Computed values

* 3C-SiC in F-43m: TPSS (remark: doubtful: it includes the strain energy of another functional's geometry) energy relative to the P63mc structure 0.52 meV/atom